Simulation summary

r2SCAN gives BaCu2Sb2 in #12 a σ_abs/V for a small spherical nanoparticle in water at λ = 400–700 nm of 16 μm²/μm³ and a σ_abs/V for a small spherical nanoparticle in water at λ = 700–1350 nm of 5.7 μm²/μm³.
r2SCAN predicts that Al2FeTi2 in #141 has a σ_abs/V for a small spherical nanoparticle in water at λ = 400–700 nm of 13 μm²/μm³ and a σ_abs/V for a small spherical nanoparticle in water at λ = 700–1350 nm of 3.3 μm²/μm³.
r2SCAN predicts that In2Mg6N in #225 has a σ_abs/V for a small spherical nanoparticle in water at λ = 400–700 nm of 14 μm²/μm³ and a σ_abs/V for a small spherical nanoparticle in water at λ = 700–1350 nm of 5.8 μm²/μm³.
r2SCAN gives IrLa2Pd3Si4 in #115 a σ_abs/V for a small spherical nanoparticle in water at λ = 400–700 nm of 21 μm²/μm³ and a σ_abs/V for a small spherical nanoparticle in water at λ = 700–1350 nm of 7.0 μm²/μm³.
r2SCAN predicts that Ni4ScTi in #216 has a σ_abs/V for a small spherical nanoparticle in water at λ = 400–700 nm of 15 μm²/μm³ and a σ_abs/V for a small spherical nanoparticle in water at λ = 700–1350 nm of 2.4 μm²/μm³.
r2SCAN predicts that C2Ge2Sc3Zr in #156 has a σ_abs/V for a small spherical nanoparticle in water at λ = 400–700 nm of 17 μm²/μm³ and a σ_abs/V for a small spherical nanoparticle in water at λ = 700–1350 nm of 4.6 μm²/μm³.
r²SCAN+rVV10 predicts that Ag2AsBaBi in #129 has a σ_abs/V for a small spherical nanoparticle in water at λ = 400–700 nm of 13 μm²/μm³ and a σ_abs/V for a small spherical nanoparticle in water at λ = 700–1350 nm of 11 μm²/μm³.
r2SCAN gives Am3Si4 in #71 a σ_abs/V for a small spherical nanoparticle in water at λ = 400–700 nm of 14 μm²/μm³ and a σ_abs/V for a small spherical nanoparticle in water at λ = 700–1350 nm of 5.3 μm²/μm³.